Simulation summary

Within HSEsol, thallous arsenate (Tl₃AsO₄) (P6₃, #173) is found to have a magnetic moment of 0.00 μB/formula unit. Within r2SCAN, intermetallic TmZnAl (P6₃/mmc, #194) (remark: other calculations of this phase find no net moment) is found to have a total spin moment per formula unit of 1.55 μB. the copper zinc telluride CuZnTe₂ (I-42d, #122) was studied in PBE, where its magnetic moment per formula unit equals 0.00 μB. Within PBEsol, antiperovskite Co₃SnC is found to have a total magnetic moment of 1.61 μB per formula unit. Cu₃SiTe (P2₁3, #198) was studied in r2SCAN+rVV10, where its total spin moment per formula unit equals 0.00 μB. intermetallic CaLaFe₄Pb₄ (P4/mmm, #123) was studied in HSE06 (remark: another spin order may be lower), where its total magnetic moment equals 12.52 μB/formula unit. Heusler FeCo₂In (Fm-3m, #225) was studied in PBEsol, where its net moment equals 5.10 μB/formula unit. Within r2SCAN, Co21Ir2B6 (Fm-3m) (remark: the magnetic order is undecided) is found to have a net moment per formula unit of 31.78 μB. Within r2SCAN, the europium titanium chromium arsenide EuTiCr₃As₅ (R-3m, #166) (remark: the magnetic order is undecided) is found to have a total spin moment of 6.90 μB per formula unit. Within r2SCAN, KZr4Ni2P3Te2 (R-3m) is found to have a total spin moment of 0.00 μB per formula unit. NiTcO3 (R-3) was studied in r2SCAN+U (remark: the magnetic order is undecided), where its total magnetic moment equals 0.00 μB per formula unit. Li3Pb2NpS6 (C2/m) was studied in r2SCAN, where its total magnetic moment equals 0.00 μB per formula unit. Within r2SCAN, the sodium gold lead antimonide Na₄AuPbSb (R3m, #160) is found to have a net moment of 0.00 μB/formula unit. Within r2SCAN, the lutetium scandium oxide LuSc₃O₆ (R3, #146) is found to have a magnetic moment of 0.00 μB/formula unit. Within LDA, intermetallic Ni₇Zn₃ (C2/m, #12) is found to have a net magnetic moment per f.u. of 1.42 μB. Within PBEsol, intermetallic Fe₂Co (I4/mmm, #139) (remark: not the ground state) is found to have a magnetic moment of 4.99 μB per formula unit. Co2CuAl4 (C2/m) was studied in PBEsol+SOC (remark: another spin order may be lower), where its magnetic moment per formula unit equals 1.30 μB. Within r2SCAN, Ni₃SiAs₅ (Pmn2₁, #31) is found to have a total spin moment per formula unit of 0.00 μB. Ba₂P₇Cl (P2₁/m, #11) was studied in r2SCAN+rVV10, where its total spin moment per formula unit equals 0.00 μB. intermetallic Co₅PtNi₂ (I4/mmm, #139) was studied in HSEsol (remark: another spin order may be lower), where its magnetic moment equals 11.65 μB/formula unit. intermetallic Mn₂NiGa (P4/nmm, #129) was studied in r2SCAN, where its total spin moment per formula unit equals 1.01 μB. Within r2SCAN+rVV10, LiTl₁₁Sr₁₂Br₂₄Cl₁₂ (Cm, #8) is found to have a net moment of 0.00 μB/formula unit. Ca2LaMn3O7 (Pmmm) was studied in r2SCAN, where its magnetic moment per formula unit equals 0.00 μB. Within PW91, intermetallic Fe₂PtPd₃Ni₂ (Pmm2, #25) (remark: another spin order may be lower) is found to have a magnetic moment of 9.02 μB/formula unit.